Task: estimate the HSE result for Y3Lu3Al2N (space group Fmm2).
Answer: conventional cell volume (36 atoms) 853.6 Å³

Q: What does GGA-PBEsol give for TlBiF₄ (space group R3̄m) (remark: doubtful: two programs disagree under PBEsol)?
A: The conventional cell volume (hexagonal axes, 18 atoms) is 327.3 Å³.

Q: What does GGA-PBEsol give for B2 MnPt (space group Pm-3m) (remark: not the ground state)?
A: The conventional cell volume (Z = 1) is 29.11 Å³.

Task: estimate the GFN1-xTB (tight binding) result for ordered W₀.₅Mo₀.₅SSe (space group Cm).
Answer: conventional cell volume (12 atoms) 217.5 Å³

Q: What does PET-MAD-S 1.6 (machine-learned potential) give for SrPtF (space group R3̄m)?
A: The conventional cell volume (hexagonal axes, 18 atoms) is 375.7 Å³.

Task: estimate the PW91 result for A-type Y₂O₃ (space group P3̄m1).
Answer: conventional cell volume 68.79 Å³ and number of atoms in the cell 5

Q: What does r²SCAN give for RbK₅O₃ (space group I4̄m2)?
A: The conventional cell volume (36 atoms) is 805.3 Å³.

Task: estimate the rev-vdW-DF2 result for Li2HCl (space group R-3m).
Answer: conventional cell volume (hexagonal axes, 12 atoms) 157.9 Å³

Q: What does r2SCAN+U give for MnOF₂ (space group I4/mcm)?
A: The conventional cell volume is 205.8 Å³ and the number of formula units Z is 4.

Q: What does GGA-PBEsol give for CaPdZn6 (space group P4/mmm)?
A: The conventional cell volume is 141.6 Å³ and the number of formula units Z is 1.

Q: What does rVV10 give for MnGa₂S₄ (space group P3̄m1) (remark: not the ground state)?
A: The conventional cell volume (Z = 1) is 148.8 Å³.

Q: What does r²SCAN give for ZnCl₂ (space group Pnnm)?
A: The conventional cell volume (Z = 2) is 125.3 Å³.

Q: What does r²SCAN give for ZnMg3S3Se (space group R3m)?
A: The conventional cell volume (hexagonal axes) is 545.2 Å³, the number of atoms in the cell is 24 and the volume per atom is 22.72 Å³.

Task: estimate the GGA-PBE result for antifluorite Mg₂Si.
Answer: conventional cell volume (12 atoms) 257.4 Å³

Task: estimate the GGA-PBEsol result for rock-salt CsCl.
Answer: conventional cell volume 327.0 Å³, number of atoms in the cell 8 and volume per atom 40.88 Å³

Task: estimate the PET-MAD-S 1.6 (machine-learned potential) result for zinc-blende GaBi.
Answer: conventional cell volume 256.9 Å³, number of atoms in the cell 8 and volume per atom 32.12 Å³